DFT results

formula & symmetry & method & remark & result \\
\hline
InYCO & No. 166 & SG4 & - & unit cell volume (hexagonal axes, 24 atoms) 368.5 Å³ \\
ReV2S3Se3 & No. 8 & r2SCAN+D3(BJ) & - & unit cell volume 334.6 Å³; number of formula units Z 2 \\
NbAl2 & I4/mmm & DFT (r2SCAN) & - & unit cell volume (Z = 2) 97.65 Å³ \\
1T-NbS2 & No. 164 & GFN1-xTB (tight binding) & - & unit cell volume 45.92 Å³; number of formula units Z 1 \\
rock-salt NaBr & Fm-3m & r2SCAN+D3(BJ) & - & unit cell volume 204.6 Å³; number of formula units Z 4 \\
C20H20S2 & No. 2 & r2SCAN+D3(BJ) & - & unit cell volume (Z = 1) 394.8 Å³ \\
α-GeS & - & rev-vdW-DF2 & - & unit cell volume (8 atoms) 166.5 Å³ \\
Sn3GeO8 & No. 3 & DFT-PBE & - & unit cell volume 142.3 Å³; number of formula units Z 1 \\
LuHOS & No. 11 & MS-PBEl & - & unit cell volume (8 atoms) 118.7 Å³; volume per atom 14.83 Å³ \\
hafnium zirconium indium nitride HfZr3In4N8 & No. 107 & DFT (r2SCAN) & - & unit cell volume 395.2 Å³; number of atoms in the cell 32 \\
Rh2O3 & R-3c & revPBE & - & unit cell volume (hexagonal axes) 331.2 Å³; number of atoms in the cell 30; volume per atom 11.04 Å³ \\
indium gallium aluminum arsenide InGa2AlAs4 & No. 38 & SCAN+rVV10 & - & unit cell volume 382.7 Å³; number of formula units Z 2 \\
Ga10N8AsP & No. 21 & DFT-PBEsol & - & unit cell volume (Z = 2) 520.8 Å³ \\
α-PtO2 & No. 164 & BEEF-vdW & doubtful: it relaxed to a cell whose proportions differ from the given one's by over 8% & unit cell volume (Z = 1) 39.21 Å³ \\
lead zinc selenide PbZnSe2 & No. 187 & rev-vdW-DF2 & - & unit cell volume (8 atoms) 248.9 Å³ \\
intermetallic CaYIr3Rh & No. 160 & PET-OMAD-S (machine-learned potential) & - & unit cell volume (hexagonal axes) 312.9 Å³; number of atoms in the cell 18; volume per atom 17.38 Å³ \\
intermetallic AuAgIn & No. 216 & PET-OMat-S (machine-learned potential) & - & unit cell volume (Z = 4) 277.2 Å³; volume per atom 23.10 Å³ \\
CdSn4S4Te & No. 87 & DFT-PBEsol & - & unit cell volume (20 atoms) 492.6 Å³ \\
barium aluminum zirconium oxide BaAl2ZrO6 & No. 155 & rigid-ion Morse (force field) & - & unit cell volume (hexagonal axes) 327.8 Å³; number of atoms in the cell 30 \\
intermetallic Nb5Fe & No. 123 & DFT (r2SCAN) & - & unit cell volume (Z = 1) 101.8 Å³ \\
V3WSi2Ge2 & No. 6 & DFT (r2SCAN) & - & unit cell volume 112.6 Å³; number of atoms in the cell 8 \\
rubidium lithium telluride RbLi2Te & No. 160 & r2SCAN+rVV10 & - & unit cell volume (hexagonal axes, Z = 3) 385.9 Å³; volume per atom 32.16 Å³ \\
indium gallium aluminum arsenide InGaAlAs3 & No. 8 & mBEEF & - & unit cell volume (12 atoms) 295.9 Å³; volume per atom 24.66 Å³ \\
Fe3Rh2Co3Ga2 & P4mm & DFT-PBE & - & unit cell volume 125.2 Å³; number of formula units Z 1 \\
In5Ga2N7 & R3m & DFT (r2SCAN) & - & unit cell volume (hexagonal axes, Z = 3) 604.2 Å³; volume per atom 14.39 Å³ \\
barium sulfide BaS6 & No. 15 & SOGGA & - & unit cell volume 697.8 Å³; number of atoms in the cell 28 \\
silver telluride Ag3Te2 & No. 99 & hybrid DFT (HSE06) & - & unit cell volume (Z = 1) 126.6 Å³ \\
iridium palladium germanide IrPdGe & No. 62 & DFT (r2SCAN) & - & unit cell volume 179.8 Å³; number of formula units Z 4; volume per atom 14.98 Å³ \\
intermetallic MgLaNiAl & No. 36 & DFT-PBEsol & - & unit cell volume 316.7 Å³; number of formula units Z 4 \\
NbSiC & No. 129 & rSCAN & - & unit cell volume 72.19 Å³; number of atoms in the cell 6; volume per atom 12.03 Å³ \\
WTe3 & Cmcm & vdW-DF-cx & - & unit cell volume (Z = 4) 401.5 Å³ \\
cobalt aluminum oxide Co2AlO4 & No. 74 & PBE+U & - & unit cell volume 271.3 Å³; number of formula units Z 4; volume per atom 9.690 Å³ \\